Calculated properties

formula	space group	functional	result
tetragonal Li4CaIn8	I4/mmm	r2SCAN	Im ε_inter at ħω = 3 eV 11; Im ε_inter at ħω = 5 eV 2.6
tetragonal YPd6Cu	P4/mmm	r2SCAN	Im ε_inter at ħω = 3 eV 16; Im ε_inter at ħω = 5 eV 7.0
orthorhombic TiRhSi2	Pnma	r2SCAN	Im ε_inter at ħω = 3 eV 18; Im ε_inter at ħω = 5 eV 11
tetragonal PtCuAu6	P4/mmm	r2SCAN	Im ε_inter at ħω = 3 eV 8.9; Im ε_inter at ħω = 5 eV 5.3
orthorhombic Zr3PdN	Cmcm	r2SCAN	Im ε_inter at ħω = 3 eV 8.8; Im ε_inter at ħω = 5 eV 9.2
rhombohedral BaPt2Al	R-3m	r2SCAN	Im ε_inter at ħω = 3 eV 8.5; Im ε_inter at ħω = 5 eV 4.0
SrCaMgZn	F-43m	r2SCAN	Im ε_inter at ħω = 3 eV 5.2; Im ε_inter at ħω = 5 eV 1.9
orthorhombic MoRh2	Pnma	r2SCAN	Im ε_inter at ħω = 0.5 eV 118; Im ε_inter at ħω = 0.75 eV 78; Im ε_inter at ħω = 1 eV 55; Im ε_inter at ħω = 1.25 eV 52; Im ε_inter at ħω = 1.5 eV 55; Im ε_inter at ħω = 2 eV 51
rhombohedral Sc2VAl3	R-3m	r2SCAN	Im ε_inter at ħω = 0.5 eV 33; Im ε_inter at ħω = 0.75 eV 26; Im ε_inter at ħω = 1 eV 32; Im ε_inter at ħω = 1.25 eV 32; Im ε_inter at ħω = 1.5 eV 27; Im ε_inter at ħω = 2 eV 23
trigonal BaCaMg2Ga2	P-3m1	r2SCAN	Im ε_inter at ħω = 0.5 eV 28; Im ε_inter at ħω = 0.75 eV 38; Im ε_inter at ħω = 1 eV 34; Im ε_inter at ħω = 1.25 eV 18; Im ε_inter at ħω = 1.5 eV 13; Im ε_inter at ħω = 2 eV 15
Ca4Ag3Si	R-3m	r2SCAN	Im ε_inter at ħω = 0.5 eV 32; Im ε_inter at ħω = 0.75 eV 21; Im ε_inter at ħω = 1 eV 33; Im ε_inter at ħω = 1.25 eV 37; Im ε_inter at ħω = 1.5 eV 18; Im ε_inter at ħω = 2 eV 7.6
Mg2HfIn	P4/mmm	r2SCAN	Im ε_inter at ħω = 3 eV 12; Im ε_inter at ħω = 5 eV 10
LaV2Ir2	I4/mmm	r2SCAN	Im ε_inter at ħω = 0.5 eV 61; Im ε_inter at ħω = 0.75 eV 44; Im ε_inter at ħω = 1 eV 30; Im ε_inter at ħω = 1.25 eV 27; Im ε_inter at ħω = 1.5 eV 25; Im ε_inter at ħω = 2 eV 24
Y3RuIn2	Cmmm	r2SCAN	Im ε_inter at ħω = 0.5 eV 38; Im ε_inter at ħω = 0.75 eV 45; Im ε_inter at ħω = 1 eV 37; Im ε_inter at ħω = 1.25 eV 28; Im ε_inter at ħω = 1.5 eV 23; Im ε_inter at ħω = 2 eV 18
tetragonal Th2Ni4ZnSi3	P-4m2	r2SCAN	Im ε_inter at ħω = 0.5 eV 69; Im ε_inter at ħω = 0.75 eV 54; Im ε_inter at ħω = 1 eV 33; Im ε_inter at ħω = 1.25 eV 24; Im ε_inter at ħω = 1.5 eV 17; Im ε_inter at ħω = 2 eV 18
Ca3PtGa3	C2/m	r2SCAN	Im ε_inter at ħω = 3 eV 7.9; Im ε_inter at ħω = 5 eV 6.1